Simulation summary

Compound & Symmetry & Theory & Cell volume V [Å³] & Number of atoms in the cell \\
\hline
ZnHg$_2$S$_2$Se & Imm2, No. 44 & Stillinger-Weber (force field) & 292.0 & 12 \\